Calculated properties

Compound, Symmetry, measured, Method, Result
LaPdIrO6, "P-31c, No. 163", -, DFT-r2SCAN, Neel temperature 48 K; mean field temperature 62 K; Curie Weiss temperature 28 K; magnon bandwidth 22 meV; fastest magnon speed 5.5 km/s; slowest magnon speed 3.4 km/s
Hf3NbFe2, "P4/mmm, No. 123", -, DFT-r2SCAN, Neel temperature 415 K; mean field temperature 518 K; Curie Weiss temperature 345 K
ZrTiSe3, C2/m, -, DFT-r2SCAN, Neel temperature 158 K; mean field temperature 216 K; magnon bandwidth 118 meV
Gd2MgPtO6, "P2_1/c, No. 14", -, DFT-r2SCAN, Neel temperature 3.6 K; mean field temperature 5.2 K; Curie Weiss temperature -5.4 K; magnon bandwidth 0.41 meV; fastest magnon speed 0.14 km/s
Ca2MnTaO6, "P2_1/m, No. 11", -, r2SCAN+U, Neel temperature 35 K; mean field temperature 70 K; Curie Weiss temperature 50 K; magnon bandwidth 16 meV; fastest magnon speed 2.1 km/s; slowest magnon speed 0.50 km/s
MnSO4, Pmn21, "MnSO4 (Cmcm): Curie-Weiss temperature -24 K (Curie-Weiss fit to paramagnetic susceptibility); MnSO4 (orthorhombic, Cmcm): Néel temperature 11 K", r2SCAN+U, Neel temperature 19 K; mean field temperature 28 K; Curie Weiss temperature -39 K; magnon bandwidth 3.0 meV; fastest magnon speed 1.3 km/s; slowest magnon speed 0.96 km/s
Na2PaMoO6, C2/m, -, DFT-r2SCAN, Neel temperature 24 K; mean field temperature 54 K; Curie Weiss temperature -11 K; magnon bandwidth 35 meV; fastest magnon speed 17 km/s
Mg(VO)2(PO4)2, "C2/m, No. 12", -, r2SCAN+U, Neel temperature 1.8 K; mean field temperature 4.0 K; Curie Weiss temperature -0.058 K
KRuCl6, "R-3, No. 148", -, r2SCAN+rVV10, Neel temperature 99 K; mean field temperature 139 K; Curie Weiss temperature -149 K; magnon bandwidth 24 meV; fastest magnon speed 14 km/s; slowest magnon speed 9.6 km/s
Sr2NiPoO6, "C2/m, No. 12", -, DFT-r2SCAN, Neel temperature 106 K; mean field temperature 172 K; Curie Weiss temperature -267 K; magnon bandwidth 72 meV; fastest magnon speed 44 km/s
Ag2RhF8, C2/m, -, DFT-r2SCAN, Neel temperature 51 K; mean field temperature 111 K; Curie Weiss temperature 43 K; magnon bandwidth 100 meV; fastest magnon speed 14 km/s; slowest magnon speed 4.0 km/s
Sc3PdGa, Cmcm, -, DFT-r2SCAN, Neel temperature 320 K; mean field temperature 569 K; magnon bandwidth 700 meV; fastest magnon speed 26 km/s
Sr3CaRu2O9, P21/c, -, DFT-r2SCAN, Neel temperature 157 K; mean field temperature 301 K; Curie Weiss temperature -458 K; magnon bandwidth 50 meV; fastest magnon speed 26 km/s
SRO, "P2_1/m, No. 11", "SrRuO3 (Pnma): Curie-Weiss temperature 164 K (polycrystal, Curie-Weiss fit)", DFT-r2SCAN, Neel temperature 85 K; mean field temperature 130 K; Curie Weiss temperature 11 K; magnon bandwidth 52 meV; fastest magnon speed 13 km/s; slowest magnon speed 5.3 km/s
cobalt dioxide, "C2/m, No. 12", -, r2SCAN+U+rVV10, Neel temperature 35 K; mean field temperature 69 K; Curie Weiss temperature -93 K; magnon bandwidth 44 meV; fastest magnon speed 16 km/s; slowest magnon speed 4.7 km/s
NiRh2Pt, "P4mm, No. 99", -, DFT-r2SCAN, Neel temperature 191 K; mean field temperature 241 K; magnon bandwidth 647 meV
TlPdRhF6, "P312, No. 149", -, DFT-r2SCAN, Neel temperature 3.6 K; mean field temperature 4.6 K; Curie Weiss temperature -0.83 K; magnon bandwidth 1.4 meV; fastest magnon speed 0.64 km/s; slowest magnon speed 0.44 km/s
CaCrIrO6, "P-31c, No. 163", -, DFT-r2SCAN, Neel temperature 64 K; mean field temperature 437 K; Curie Weiss temperature -562 K; magnon bandwidth 191 meV; fastest magnon speed 60 km/s
SrCoTeO6, "C2, No. 5", -, r2SCAN+U, Neel temperature 2.7 K; mean field temperature 4.0 K; Curie Weiss temperature 1.1 K; magnon bandwidth 3.4 meV; fastest magnon speed 0.86 km/s; slowest magnon speed 0.37 km/s
MgTcF6, "P-31c, No. 163", -, DFT-r2SCAN, Neel temperature 2.2 K; mean field temperature 4.4 K; Curie Weiss temperature -3.3 K; magnon bandwidth 0.80 meV; fastest magnon speed 0.46 km/s; slowest magnon speed 0.15 km/s
Ca4Mn2O7, "Cmce, No. 64", -, DFT-r2SCAN, Neel temperature 206 K; mean field temperature 402 K; Curie Weiss temperature -411 K; magnon bandwidth 63 meV; fastest magnon speed 25 km/s; slowest magnon speed 4.9 km/s
AgFeV2O7, P-1, -, r2SCAN+U, Neel temperature 6.5 K; mean field temperature 15 K; Curie Weiss temperature -15 K; magnon bandwidth 1.6 meV; fastest magnon speed 0.88 km/s
layered LiFeO2, R-3m, "LiFeO2 (β (Q_II), tetragonal): Néel temperature 42 K", r2SCAN+U, Neel temperature 64 K; mean field temperature 120 K; Curie Weiss temperature 98 K; magnon bandwidth 21 meV; fastest magnon speed 0.85 km/s; slowest magnon speed 0.63 km/s
Rb3MgNi2F9, "P-3m1, No. 164", -, r2SCAN+U, Neel temperature 52 K; mean field temperature 117 K; Curie Weiss temperature -123 K; magnon bandwidth 30 meV; fastest magnon speed 11 km/s; slowest magnon speed 3.0 km/s